rhombohedral ScAuSe$_{2}$ in R$\bar{3}$m, rhombohedral by DFT (r2SCAN) => cell volume (hexagonal axes) 262.0 Å³, number of atoms in the cell 12
kesterite-type Cu2ZnGeS4 by r²SCAN+rVV10 => cell volume (16 atoms) 292.9 Å³, volume per atom 18.31 Å³
tetragonal Mn$_{2}$CoNi in I$\bar{4}$m2, tetragonal by DFT (r2SCAN) (remark: doubtful: it relaxed to a cell whose proportions differ from the given one's by over 8%) => cell volume 99.10 Å³, number of atoms in the cell 8
monoclinic SnSi$_{5}$Ge$_{6}$ in Pm, monoclinic by PET-OMAD-S (machine-learned potential) => cell volume (12 atoms) 267.5 Å³